First-principles data

r2SCAN+U run on Nb1 O4 Ti1 (Cmmm) finished: nearest neighbours (Ti–O) = 1.99 Å, nearest neighbours (Nb–O) = 2.00 Å
r2SCAN+rVV10 run on olivine-type Ca₂GeS₄ finished: nearest neighbours (Ge–S) = 2.19 Å, nearest neighbours (Ca–S) = 2.77 Å
r2SCAN+U+rVV10 run on Rb3NaMn2Br9 (P-3m1) finished: nearest neighbours (Mn–Br) = 2.55 Å, nearest neighbours (Na–Br) = 2.79 Å, nearest neighbours (Rb–Br) = 3.72 Å
r2SCAN+rVV10 run on Br1 Ce1 Ga1 (P-3m1) finished: nearest neighbours (Ga–Ga) = 2.53 Å, nearest neighbours (Ce–Br) = 3.05 Å, nearest neighbours (Ce–Ga) = 3.05 Å
r2SCAN+U run on Cs3 F6 Fe1 (Fm-3m) finished: nearest neighbours (Fe–F) = 1.94 Å, nearest neighbours (Cs–F) = 2.79 Å
r2SCAN+U run on As2 Ba2 Cu1 O8 (P-1) finished: nearest neighbours (As–O) = 1.68 Å, nearest neighbours (Cu–O) = 1.94 Å, nearest neighbours (Ba–O) = 2.73 Å
r2SCAN run on Ag1 F6 Ga1 Zn1 (P-31c) finished: nearest neighbours (Ga–F) = 1.90 Å, nearest neighbours (Zn–F) = 2.03 Å, nearest neighbours (Ag–F) = 2.47 Å
r2SCAN run on CsAlPH (P63mc) finished: nearest neighbours (Al–H) = 1.65 Å, nearest neighbours (Al–P) = 2.41 Å, nearest neighbours (Cs–H) = 2.84 Å
r2SCAN run on B2 Ir5 Mn2 Sn1 (P4/mbm) finished: nearest neighbours (Ir–B) = 2.15 Å, nearest neighbours (Ir–Sn) = 2.68 Å, nearest neighbours (Mn–B) = 2.72 Å
r2SCAN+U run on NaFe(AsO4)F (C2/c) finished: nearest neighbours (As–O) = 1.69 Å, nearest neighbours (Fe–F) = 1.96 Å, nearest neighbours (Na–F) = 2.22 Å
r2SCAN+rVV10 run on C₁₂H₁₁F₃N₆ (P-1) finished: nearest neighbours (C–H) = 1.08 Å, nearest neighbours (C–N) = 1.16 Å, nearest neighbours (C–F) = 1.34 Å
r2SCAN run on Na1 O8 P2 Sb1 (C2/m) finished: nearest neighbours (P–O) = 1.47 Å, nearest neighbours (Sb–O) = 1.95 Å, nearest neighbours (Na–O) = 2.32 Å